Calculations on BaBi2O6 in P-31m (at 600 K) with r2SCAN yield a cubic forces at classical thermal displacements percent of harmonic of 22, a four phonon percent of heat carrying phonons scattering of 12 and a tunnelling percent of conductivity of 11.
Calculations on TiZrCuO5 in No. 19 (temp. 600 K) with r2SCAN yield a cubic forces at classical thermal displacements percent of harmonic of 21, a four phonon percent of heat carrying phonons scattering of 11 and a tunnelling percent of conductivity of 47.
Calculations on AlInBaF6 in No. 156 (temp. 300 K) with r2SCAN yield a cubic forces at classical thermal displacements percent of harmonic of 18, a four phonon percent of heat carrying phonons scattering of 26 and a tunnelling percent of conductivity of 32.
Calculations on scandium oxyorthosilicate (Sc2SiO5) in No. 141 (temp. 300 K) with r2SCAN yield a cubic forces at classical thermal displacements percent of harmonic of 14, a four phonon percent of heat carrying phonons scattering of 8 and a tunnelling percent of conductivity of 7.
Calculations on FeNiLaCaO6 in No. 7 (temp. 600 K) with r2SCAN+U yield a cubic forces at classical thermal displacements percent of harmonic of 24, a four phonon percent of heat carrying phonons scattering of 13 and a tunnelling percent of conductivity of 40.
With r2SCAN, we obtain for NaLaC2O6 in No. 26 (temp. 300 K) a cubic forces at classical thermal displacements percent of harmonic of 13.
Calculations on InSbTe3 in No. 11 (temp. 300 K) with r2SCAN+rVV10 yield a cubic forces at classical thermal displacements percent of harmonic of 23, a four phonon percent of heat carrying phonons scattering of 7 and a tunnelling percent of conductivity of 12.
Calculations on Ga5CuO8 in No. 216 (temp. 300 K) with r2SCAN yield a cubic forces at classical thermal displacements percent of harmonic of 16, a four phonon percent of heat carrying phonons scattering of 17 and a tunnelling percent of conductivity of 13.
Calculations on ordered LiGa0.5Al0.5Se2 in No. 82 (temp. 600 K) with r2SCAN yield a cubic forces at classical thermal displacements percent of harmonic of 28, a four phonon percent of heat carrying phonons scattering of 22 and a tunnelling percent of conductivity of 3.
Calculations on IrSr3O6 in No. 148 (temp. 600 K) with r2SCAN yield a cubic forces at classical thermal displacements percent of harmonic of 23, a four phonon percent of heat carrying phonons scattering of 7 and a tunnelling percent of conductivity of 15.
Calculations on delafossite AgLuO2 (temp. 300 K) with r2SCAN yield a cubic forces at classical thermal displacements percent of harmonic of 20, a four phonon percent of heat carrying phonons scattering of 27 and a tunnelling percent of conductivity of 1.
With r2SCAN, we obtain for Zn3MnSe4 in I-42m (at 300 K) a cubic forces at classical thermal displacements percent of harmonic of 21, a four phonon percent of heat carrying phonons scattering of 16 and a tunnelling percent of conductivity of 1.